compound	symmetry	functional	remark	result
N2Te3O2	C2/c	rVV10	doubtful	cell volume V 519.2 Å³; number of formula units Z 4; volume per atom 18.54 Å³
FeCo7	Im-3m	DFT (PBEsol)	-	cell volume V 170.6 Å³; number of formula units Z 2
AgInCl4	I-4	DFT (r2SCAN)	-	cell volume V 364.2 Å³; number of formula units Z 2
Ir2Pt	I4/mmm	r²SCAN+SOC	-	cell volume V (Z = 2) 87.66 Å³; volume per atom 14.61 Å³
In4AsN3	P-43m	DFT (PBE)	-	cell volume V 151.8 Å³; number of atoms in the cell 8; volume per atom 18.98 Å³
ZrTi3S5O3	Amm2	DFT (PBE)	-	cell volume V 431.2 Å³; number of formula units Z 2
Hg3PuO2F6	Cmmm	r²SCAN+rVV10	-	cell volume V 364.3 Å³; number of formula units Z 2; volume per atom 15.18 Å³
Cs2CdGeTe4	C2/c	r²SCAN+rVV10	-	cell volume V 2649 Å³; number of atoms in the cell 64; volume per atom 41.39 Å³
Sc4Be3Ge4	R3m	DFT (r2SCAN)	-	cell volume V (hexagonal axes, 33 atoms) 543.2 Å³
spinel sodium wolframate	-	DFT (PBEsol)	-	cell volume V (56 atoms) 756.0 Å³
SrGeTe2	R-3m	r²SCAN+rVV10	-	cell volume V (hexagonal axes, Z = 3) 382.0 Å³
NiCu3Zn4	P4/mmm	DFT (r2SCAN)	-	cell volume V (Z = 1) 97.92 Å³